Calculations on C17H12BrN3O6 (P-1, no. 2) with r2SCAN+rVV10 yield a nearest neighbours (C–H) of 1.08 Å, a nearest neighbours (O–N) of 1.22 Å, a nearest neighbours (C–C) of 1.37 Å and a nearest neighbours (C–Br) of 1.91 Å.

With DFT-r2SCAN, we obtain for V12Rh3Pt (Pmmm, no. 47) a reflectance (450 nm) of 62 %, a reflectance (550 nm) of 67 %, a reflectance (633 nm) of 71 % and a reflectance (650 nm) of 70 %.